Computed values

With MS2, we obtain for TaAl in P63/mmc a conventional cell volume (Z = 2) of 67.33 Å³ and a volume per atom of 16.83 Å³.
Calculations on RbLu2AuO4 in P-3m1 with HSE06 yield a cell volume V (Z = 1) of 128.6 Å³ and a volume per atom of 16.08 Å³.
With rev-vdW-DF2, we obtain for TiAsS4 in P2/m a unit-cell volume (Z = 1) of 118.9 Å³ and a volume per atom of 19.81 Å³.
With r2SCAN+rVV10, we obtain for HgBeTe2 in P-4m2 a cell volume (Z = 1) of 112.3 Å³.
With r²SCAN, we obtain for Cs4CdO3 in C2/c a unit cell volume of 905.9 Å³ and a number of formula units Z of 4.
With PET-MAD-S 1.6 (machine-learned potential), we obtain for Ni2AgCuAl2 in Amm2 a unit cell volume (Z = 2) of 180.3 Å³.
Calculations on Al3W2V in P4/mmm with LDA yield a unit cell volume (Z = 1) of 86.36 Å³.
With PBEsol, we obtain for ordered Hf0.25Ti0.75Si in Pmmn a volume of the conventional unit cell (16 atoms) of 241.0 Å³.
Calculations on MgCdGe2As4 in I-4 with PET-OMat-S (machine-learned potential) yield a unit cell volume (16 atoms) of 415.2 Å³.
Calculations on Fe4Co3Ni in P4/mmm with PET-OMat-S (machine-learned potential) yield a unit cell volume (8 atoms) of 91.81 Å³.
With PBEsol, we obtain for CaLa2Zn in Immm a cell volume of 238.2 Å³ and a number of atoms in the cell of 8.
Calculations on TiFe3Co8Ge4 in Pm-3m with r²SCAN yield a unit-cell volume of 188.2 Å³, a number of formula units Z of 1 and a volume per atom of 11.76 Å³.
Calculations on Cs2AgSbI6 in P4/mmm with SevenNet-l3i5 (machine-learned potential) yield a unit cell volume (10 atoms) of 451.2 Å³.
Calculations on Hf2SnSiO8 in Pm with MACE-MPA-0+D3(BJ) (machine-learned potential) yield a conventional cell volume of 135.6 Å³ and a number of formula units Z of 1.
With r2SCAN+D4, we obtain for Bi2Sb2Se3 in R-3m a unit cell volume (hexagonal axes, Z = 3) of 632.3 Å³.
Calculations on TlCuHfS3 in Cmcm with PET-OMAD-S (machine-learned potential) yield a volume of the unit cell of 490.4 Å³, a number of formula units Z of 4 and a volume per atom of 20.43 Å³.
Calculations on VAu in Pmma with PBEsol yield a unit cell volume (Z = 2) of 59.16 Å³.
Calculations on TaNbPt2Pd8 in C2/m with r2SCAN+SOC yield a conventional cell volume of 366.3 Å³ and a number of formula units Z of 2.
With PBEsol, we obtain for HgVF6 in R-3 a volume of the unit cell (hexagonal axes) of 338.0 Å³ and a number of atoms in the cell of 24.
With r²SCAN, we obtain for Sn7S2Se2Te3 in C2/m a unit cell volume (Z = 2) of 804.7 Å³.
Calculations on PtGeBi in P2/m with r²SCAN yield a conventional cell volume (6 atoms) of 136.1 Å³.
Calculations on Sn2Pb2Se3S in I4/mmm with PET-OMAD-S (machine-learned potential) yield a volume of the unit cell of 427.8 Å³ and a number of atoms in the cell of 16.
With r²SCAN, we obtain for Na2InNbO2 in P-6m2 a unit cell volume (6 atoms) of 89.88 Å³.
With HISS, we obtain for Ge3Pb3C2 in Pmm2 a volume of the unit cell (8 atoms) of 168.7 Å³.